First-principles data

Formula; Symmetry; System; Functional; Remark; Result; experimental value
Mo2Gd2O7; I4_1/a, No. 88; -; r2SCAN+U; -; "in-plane (ab) electron effective mass 1.5 mₑ; me* along c 2.4 mₑ"; -
α-LiAlH4; P21/c; -; r2SCAN shifted to the HSE06 gap; -; "long-wavelength refractive index 1.67; clamped-ion dielectric permittivity ε(∞) 2.79; refractive index at a wavelength of 589 nm 1.71; long-wavelength birefringence 0.026; birefringence (λ = 589 nm) 0.029; constringence 29"; -
Hf2LaF11; Ibam, No. 72; temperature: 300 K; r2SCAN meta-GGA; -; "phonon thermal conductivity 1.1 W/m-K; lattice thermal conductivity κl in the absence of isotopic disorder 1.1 W/m-K; κph with boundary scattering for 100 nm grains 1.0 W/m-K; thermal diffusivity of the lattice 0.48 mm²/s; ρc_v 2.27 MJ/(m³ K); heat-capacity-weighted mean anharmonic linewidth relative to frequency (%) 7.1"; -
TiNb2V; P4/mmm; -; r2SCAN meta-GGA; -; "interband contribution to ε2 at 3 eV 18; interband contribution to ε2 at 5 eV 13"; -
Bi2AgMgBa; I-4m2, No. 119; -; r2SCAN+rVV10; -; ΔHf -0.57 eV/atom; -
hexagonal tantalum diboride; -; -; r2SCAN+D3; -; "cell length a 3.080 angstrom; length of lattice vector c 3.289 angstrom"; a = 3.078 Å (hexagonal)
Li9NSe3; Pm-3m, No. 221; -; TASK; -; calculated smallest direct gap 3.559 eV; -
magnesium orthogermanate (Mg2GeO4); Pnma, No. 62; Ge on the Mg site, on the 4c site with fractional coordinates (0.22, 0.25, 0.49); DD-RSH-CAM; further charges may be stable; "charge-state transition level (2+/0) referenced to the VBM 5.19 eV; charge-state transition level (2+/0) under the CBM 2.43 eV"; -
Zn2Sr3Ge4; C2/m, No. 12; -; r2SCAN meta-GGA; -; "bare intraband plasma frequency ħω_p 2.28 eV; lowest bare plasma energy over all polarisations 1.07 eV; lowest plasmon excitation energy 12.39 eV; solar absorptance at zero transmittance 57 %; daylight transmittance of a 10 nm film 26 %; spectral width of the indefinite-permittivity range 0.22 eV"; -
β-SeO2; Pmc21; -; r2SCAN+rVV10; -; ΔHf -0.75 eV/atom; SeO2 (P42/mbc): formation enthalpy -230 kJ/mol (298 K)
orthorhombic Sr2GeSe4(100)/orthorhombic MoO3(100) heterostructure; -; -; r2SCAN+rVV10 with HSE06 band edges; -; "Ev(film) - Ev(substrate) 2.49 eV; Ec(film) - Ec(substrate) 1.92 eV"; -
CdCa2I6; P-31m, No. 162; free-standing 2D crystal, 1L; rVV10; -; cleaving energy 0.24 J/m^2; -
LaPt2Zn2; Fmmm; -; AM05; -; electronic DOS in a window of about ±0.4 eV centered on the Fermi energy 0.472 states/eV per atom; -
Ga4Se3S; Cm, No. 8; free-standing 2D crystal, 1L; rev-vdW-DF2; doubtful; surface electron affinity (EA) 4.17 eV; -
NiFe2; Cmcm, No. 63; -; r2SCAN + SOC; -; μ₀M_spin 2.19 T; -
barium chromate (BaCrO4); Pnma, No. 62; -; r2SCAN meta-GGA; -; "C44 1.5 GPa; C55 29.2 GPa; C66 18.0 GPa"; -
CdLi2SiS2Se2; Cc, No. 9; (001) biaxial strain, ε = -1.5%; r2SCAN meta-GGA; -; "longest Li–X distance (X = first-shell neighbor) 2.520 angstrom; strain component in the direction normal to (001) 0.980 %"; -
Au2Pd8Ni; P-1, No. 2; -; r2SCAN meta-GGA; -; "n(Ni 3d) per atom summed over filled states 8.6; occupied Ni 3d band center relative to the Fermi level -2.42 eV; n(Pd 4d) per atom summed over filled states 9.3; occupied Pd 4d band center relative to the Fermi level -2.40 eV; n(Au 5d) per atom summed over filled states 9.7; occupied Au 5d band center relative to the Fermi level -4.18 eV"; -
YGeTaO6; P312, No. 149; -; r2SCAN meta-GGA; -; average volume per atom 12.2 Å3/atom; -
SrAs2Se4; P1, No. 1; -; r2SCAN+rVV10; -; "electron effective mass for density of states calculations 0.75 mₑ; effective density of states at the conduction band edge at room temperature 1.6e+19 per cm³; energy distance from the lowest conduction band to the next 0.49 eV; effective mass of holes 1.2 mₑ; hole DOS mass mdh 3.2 mₑ; effective density of states for holes at room temperature 1.4e+20 per cm³"; -
YCo3O6; C2/m; Y on Co's site, site 4h at 0 0.17 0.5, in equilibrium with the phases into which the crystal would decompose; r2SCAN with HSE06 band edges; further charges may be stable; "E_form at the VBM (q = 0) 2.84 eV; E_form at the VBM (q = -1) 6.20 eV; E_form at the VBM (q = -2) 9.79 eV; E_form at the VBM (q = -3) 13.83 eV"; -
Ce2Cl5F2; Cmmm; -; r2SCAN+U; -; "ΔE_hull 46 meV per atom; crystal density 3.05 g/cm^3"; -
C22H28I2N4O2PtS2; P-1, No. 2; -; r2SCAN+rVV10; -; mean Bader charge on iodine atoms -0.30 e; -
tetragonal SnO(001)/rhombohedral Bi2GeTe4(0001) heterostructure; -; -; r2SCAN+rVV10 with HSE06 band edges; -; "Ev(film) - Ev(substrate) 0.516 eV; Ec(film) - Ec(substrate) 0.415 eV"; -